DFT results

Formula  System  Theory  Share of the heat-carrying phonons' scattering that is by four-phonon collisions at 300 K by the Boltzmann equation in r2SCAN [%]  Free path beyond which half of the heat is carried at 300 K by the Boltzmann equation in r2SCAN [nm]
cubic SrSi₂  temperature: 300  r2SCAN meta-GGA  7.9  26.1